DFT results

| Formula | Symmetry | Case | Functional | Remark | Highest phonon wavenumber at q = 0 (without LO–TO splitting) [cm-1] |
|---|---|---|---|---|---|
| cubic inverse perovskite Ba₃SnN | - | - | vdW-DF2 | without LO-TO splitting | 106 |
| NaLa₂TaS₄O₂ | P1 | - | r2SCAN | without LO-TO splitting | 647 |
| Y₃Ni₄Ge₄ | Immm | - | MACE-MPA-0 (machine-learned potential) | without LO-TO splitting | 228 |
| SrFe2O4 | P21/c | - | r2SCAN+U | without LO-TO splitting | 764 |
| CuAgSn | R3̄m | - | PET-OMat-S (machine-learned potential) | without LO-TO splitting | 187 |
| C₇H₈MnO₇ | P3₂21 | - | r2SCAN+rVV10 | without LO-TO splitting | 3805 |
| Cr₄Mg | I4/m | - | MACE-MPA-0 (machine-learned potential) | without LO-TO splitting | 278 |
| FeInVF₆ | C2 | - | r2SCAN+U | has imaginary modes; without LO-TO splitting | 502 |
| Sn₃Se₂Te | P3̄m1 | - | rev-vdW-DF2 | without LO-TO splitting | 148 |
| ZnAlCrO4 | Imma | - | r2SCAN+U | without LO-TO splitting | 728 |
| TiNb5W2Al4 | I4mm | +2.4% shear strain between [110] and [001] | MACE-MPA-0 (machine-learned potential) | doubtful: the cells may differ in a second way, such as a distortion that only some of them made, so their differences needn't come from the stated change; without LO-TO splitting | 311 |
| AgZrZnSn | Pmmm | - | PET-MAD-S 1.6 (machine-learned potential) | without LO-TO splitting | 226 |
| Ba₂BiNbO₆ | R3̄ | - | r2SCAN+D3(BJ)-ATM | without LO-TO splitting | 758 |
| SiH₂ | P2₁/m | - | r2SCAN+rVV10 | without LO-TO splitting | 2210 |
| RhIrAl₂ | Fm3̄m | - | BEEF-vdW | without LO-TO splitting | 329 |
| W₄S₃Se₅ | P3m1 | +2.4% (0001) biaxial strain, out-of-plane dimension fixed | GFN1-xTB (tight binding) | doubtful: it relaxed to a cell whose proportions differ from the given one's by over 8%; without LO-TO splitting | 405 |